Simulation summary

Compound; Symmetry; Case; Functional; Result; measured
monoclinic C₁₅H₁₈O₇; #4; -; r2SCAN+rVV10; "C 2p orbital occupancy per atom 2.6; normalized first moment of the occupied C 2p projected density of states about the VBM -4.58 eV; H 1s orbital occupancy per atom 0.7; normalized first moment of the occupied H 1s projected density of states about the VBM -4.89 eV; O 2p orbital occupancy per atom 4.5; normalized first moment of the occupied O 2p projected density of states about the VBM -3.40 eV"; -
Y5PtZn4; P4/mmm; (101) surface, 13.8 Å film; AM05; work function 2.53 eV; -
RbAlF4; I4/mcm; -; r2SCAN; "distance to the convex hull 6 meV per atom; cohesive energy per atom 4.96 eV/atom; ρ 3.66 g/cm³"; -
SrBi2SnO6; R3; -; HSE06; theoretical smallest valence-to-conduction band gap at the same k-point 4.211 eV; -
scheelite-type barium tungsten oxide; -; -; revPBE+D3; "lattice parameter along the a axis 5.662 Å; lattice parameter c 12.792 Å"; a = 5.65, c = 12.725 Å (tetragonal)
podlesnoite (BaCa₂(CO₃)₂F₂); -; conduction electrons; r2SCAN with spin–orbit coupling; "S (900 K, doping 1e+18 cm⁻³) -725 μV/K; S (900 K, doping 1e+19 cm⁻³) -527 μV/K; S (900 K, doping 1e+20 cm⁻³) -329 μV/K; S (900 K, doping 1e+21 cm⁻³) -138 μV/K"; -
monoclinic ordered Cd₀.₂₅Zn₀.₂₅Hg₀.₅Se₀.₂₅Te₀.₇₅; #8; -; r2SCAN; "direction-averaged hole mass m_h (harmonic mean) 0.298 m_0; ω_max(Γ) of the simulation cell 186.0 cm-1; mixing enthalpy with respect to R3m CdHg₃SeTe₃ and R3m CdZn₃SeTe₃ 3.172 meV per atom"; -
Fm3̄m ScAs(100) deposited on Pm3̄m CuAu₃(100); -; -; r2SCAN+rVV10; "W_sep 1.99 J/m^2; d_min (film–substrate) 2.75 Å; V_CPD -0.66 eV"; -
trigonal CdHfTeO₆; #163; -; HSE06; "theoretical E_g (direct) 4.22 eV; theoretical SOC-corrected band gap 3.94 eV; theoretical lowest direct energy gap with spin–orbit effects 4.21 eV"; -
PtCu5Zn4; C2/m; -; r2SCAN; g(E_F) 0.30 per eV per atom; -
MoO3; R3c; electrons; r2SCAN with spin–orbit coupling; "S (600 K, doping 1e+18 cm⁻³) -755 μV/K; S (600 K, doping 1e+19 cm⁻³) -557 μV/K; S (600 K, doping 1e+20 cm⁻³) -360 μV/K; S (600 K, doping 1e+21 cm⁻³) -177 μV/K"; -
monoclinic (S₄)(S₆)(As₄O₆)₂ (111); #8; -; r2SCAN+rVV10; specific surface energy 0.12 J/m^2; -